compound	space group	functional	energy above the hull (EAH) [meV atom⁻¹]	cohesion energy [eV atom⁻¹]	DOS(EF) [per eV per atom]	γ_bare [mJ/(mol K²)]	ρ_calc [g cm⁻³]	E_form (SOC) [eV atom⁻¹]
Sc6Sn5	Ibam	DFT-r2SCAN	0.0	4.41	0.66	17.1	5.58	-0.730
W2Mo8Cr	C2/m	DFT-r2SCAN	56	5.81	0.52	13.4	11.65	0.057